Simulation summary

Crystal, Space group, Theory, Remark, Result
LiHfCoSn, No. 216, r²SCAN, -, E_above_hull 16 meV atom⁻¹; crystal binding energy relative to isolated atoms 4.38 eV per atom; mass per unit volume 10 g cm⁻³; energy of formation including the spin-orbit interaction -0.402 eV per atom
DyH2Br, No. 166, r2SCAN+rVV10, 4f levels left out, E_above_hull 0.0 meV atom⁻¹; mass per unit volume 6.58 g cm⁻³